Q: What does r²SCAN shifted to the HSE06 gap give for Tl3LaO6 (space group No. 11)?
A: The computed blueshift of the absorption onset from the bandgap is 0.22 eV, the photon energy hν at the 10 per micron onset of direct absorption is 2.56 eV, the linear absorption coefficient (direct transitions, 589 nm) is 4.5 per μm and the ideal solar cell efficiency for a 0.5 μm thick absorber with direct absorption only is 24.7 %.

Task: estimate the r²SCAN+U shifted to the HSE06 gap result for RaFeTeO6 (space group No. 149).
Answer: computed blueshift of the absorption onset from the bandgap 0.08 eV and ideal solar cell efficiency for a 0.5 μm thick absorber with direct absorption only 25.5 %

Task: estimate the r²SCAN shifted to the HSE06 gap result for CuNbO3 (space group No. 148).
Answer: computed blueshift of the absorption onset from the bandgap 0.00 eV, photon energy hν at the 10 per micron onset of direct absorption 2.53 eV, linear absorption coefficient (direct transitions, 589 nm) 0.00 per μm and ideal solar cell efficiency for a 0.5 μm thick absorber with direct absorption only 14.1 %

Task: estimate the r²SCAN+rVV10 shifted to the HSE06 gap result for Cs2KAlSb2 (space group Ibam).
Answer: computed blueshift of the absorption onset from the bandgap 0.28 eV, photon energy hν at the 10 per micron onset of direct absorption 2.25 eV, linear absorption coefficient (direct transitions, 589 nm) 5.8 per μm and ideal solar cell efficiency for a 0.5 μm thick absorber with direct absorption only 19.9 %